Within r2SCAN+rVV10, ReCl6 (R-3) is found to have a C15 of 0.1 GPa.
Mg2Mn3O8 (P63mc) was studied in r2SCAN+U, where its me* in the ab plane equals 1.4 m_e and its effective electron mass in the c direction equals 1.9 m_e.